Q: What does HSE06 + SOC give for Ba3Bi2Te2S4 (space group R-3m, rhombohedral)?
A: The n_i(300 K) is 8.7e+15 per cm³, the n_i(600 K) is 5.7e+17 per cm³ and the n_i(900 K) is 3.1e+18 per cm³.

Q: What does HSE06 + SOC give for Ta3AlC2 (space group P63/mmc, hexagonal)?
A: The n_i(300 K) is 7.5e+19 per cm³, the n_i(600 K) is 1.3e+20 per cm³ and the n_i(900 K) is 2.3e+20 per cm³.

Task: estimate the r2SCAN + SOC result for CdP4 (space group P21/c) (remark: The undoped crystal's own electrons and holes change the coefficient by 10 μV/K or more up to 10¹⁹ per cm³ at 900 K, and the second set's often at heavier doping and lower temperature too. Those values hang on the gap, and on giving electrons and holes the same relaxation time. r2SCAN usually makes a gap too narrow. HSE06 gives these bands a gap of 1.03 eV).
Answer: n_i(300 K) 6.4e+13 per cm³, n_i(600 K) 9e+16 per cm³ and n_i(900 K) 1.6e+18 per cm³

Q: What does r2SCAN + SOC give for Ca4Hf4O11 (space group Pm, monoclinic) (remark: The undoped crystal's own electrons and holes change the coefficient by 10 μV/K or more up to 10¹⁸ per cm³ at 900 K, and the second set's often at heavier doping and lower temperature too. Those values hang on the gap, and on giving electrons and holes the same relaxation time. r2SCAN usually makes a gap too narrow. HSE06 gives these bands a gap of 1.52 eV)?
A: The n_i(600 K) is 8.7e+15 per cm³ and the n_i(900 K) is 3.9e+17 per cm³.

Q: What does r2SCAN + SOC give for CsAgCl3 (space group I4/mmm) (remark: The undoped crystal's own electrons and holes change the coefficient by 10 μV/K or more up to 10²¹ per cm³ at 300 K, up to 10²¹ at 600 K and up to 10²¹ at 900 K, and the second set's often at heavier doping and lower temperature too. Those values, of which some even have their sign reversed, hang on the overlap, and on giving electrons and holes the same relaxation time. r2SCAN can close a real gap. HSE06 gives these bands no gap)?
A: The n_i(300 K) is 6.5e+20 per cm³, the n_i(600 K) is 6.8e+20 per cm³ and the n_i(900 K) is 7.4e+20 per cm³.

Task: estimate the HSE06 + SOC result for HgBeSe2 (space group I-42d, tetragonal).
Answer: n_i(900 K) 4.4e+14 per cm³

Task: estimate the HSE06 + SOC result for NbS3-I (space group P-1).
Answer: n_i(600 K) 7.6e+15 per cm³ and n_i(900 K) 4.5e+17 per cm³

Task: estimate the r2SCAN + SOC result for AgCuIn2Se4 (space group I-4) (remark: The undoped crystal's own electrons and holes change the coefficient by 10 μV/K or more up to 10¹⁸ per cm³ at 300 K, up to 10¹⁹ at 600 K and up to 10²⁰ at 900 K, and the second set's often at heavier doping and lower temperature too. Those values, of which some even have their sign reversed, hang on the gap, and on giving electrons and holes the same relaxation time. r2SCAN usually makes a gap too narrow. HSE06 gives these bands a gap of 0.77 eV).
Answer: n_i(300 K) 2e+17 per cm³, n_i(600 K) 2.2e+18 per cm³ and n_i(900 K) 7.4e+18 per cm³

Q: What does r2SCAN + SOC give for Ca3Al2Ge2 (space group Immm, orthorhombic) (remark: The undoped crystal's own electrons and holes change the coefficient by 10 μV/K or more up to 10²¹ per cm³ at 300 K, up to 10²¹ at 600 K and up to 10²¹ at 900 K, and the second set's often at heavier doping and lower temperature too. Those values, of which some even have their sign reversed, hang on the overlap, and on giving electrons and holes the same relaxation time. r2SCAN can close a real gap. HSE06 gives these bands no gap)?
A: The n_i(300 K) is 2.9e+21 per cm³, the n_i(600 K) is 2.9e+21 per cm³ and the n_i(900 K) is 2.9e+21 per cm³.

Task: estimate the r2SCAN + SOC result for SbSeI (space group Pnma, orthorhombic) (remark: The undoped crystal's own electrons and holes change the coefficient by 10 μV/K or more up to 10¹⁸ per cm³ at 900 K, and the second set's often at heavier doping and lower temperature too. Those values hang on the gap, and on giving electrons and holes the same relaxation time. r2SCAN usually makes a gap too narrow. HSE06 gives these bands a gap of 1.81 eV).
Answer: n_i(900 K) 3.7e+16 per cm³

Task: estimate the r2SCAN + SOC result for alpha-MoSi2 (space group I4/mmm) (remark: The undoped crystal's own electrons and holes change the coefficient by 10 μV/K or more up to 10²¹ per cm³ at 300 K, up to 10²¹ at 600 K and up to 10²¹ at 900 K, and the second set's often at heavier doping and lower temperature too. Those values hang on the overlap, and on giving electrons and holes the same relaxation time. HSE06 gives these bands no gap).
Answer: n_i(300 K) 7.2e+20 per cm³, n_i(600 K) 7.4e+20 per cm³ and n_i(900 K) 7.6e+20 per cm³

Q: What does HSE06 + SOC give for Ag2CdSiTeS3 (space group Cm, monoclinic)?
A: The n_i(900 K) is 4.4e+15 per cm³.

Task: estimate the HSE06 + SOC result for CsAuSe3 (space group C2/c, monoclinic).
Answer: n_i(900 K) 2.2e+15 per cm³

Q: What does HSE06 + SOC give for ZrPdSi (space group Pnma)?
A: The n_i(300 K) is 1.2e+20 per cm³, the n_i(600 K) is 1.7e+20 per cm³ and the n_i(900 K) is 2.6e+20 per cm³.

Q: What does r2SCAN + SOC give for ordered HgSe0.5S0.5 (space group I-42d, tetragonal) (remark: The undoped crystal's own electrons and holes change the coefficient by 10 μV/K or more up to 10¹⁹ per cm³ at 300 K, up to 10²⁰ at 600 K and up to 10²⁰ at 900 K, and the second set's often at heavier doping and lower temperature too. Those values, of which some even have their sign reversed, hang on the gap, and on giving electrons and holes the same relaxation time. r2SCAN can close a real gap. HSE06 gives these bands a gap of 0.01 eV)?
A: The n_i(300 K) is 2.7e+18 per cm³, the n_i(600 K) is 8.7e+18 per cm³ and the n_i(900 K) is 1.9e+19 per cm³.

Q: What does r2SCAN + SOC give for TiFe (space group Pm-3m) (remark: The undoped crystal's own electrons and holes change the coefficient by 10 μV/K or more up to 10²¹ per cm³ at 300 K, up to 10²¹ at 600 K and up to 10²¹ at 900 K, and the second set's often at heavier doping and lower temperature too. Those values hang on the overlap, and on giving electrons and holes the same relaxation time. HSE06 gives these bands no gap)?
A: The n_i(300 K) is 2.4e+21 per cm³, the n_i(600 K) is 2.4e+21 per cm³ and the n_i(900 K) is 2.5e+21 per cm³.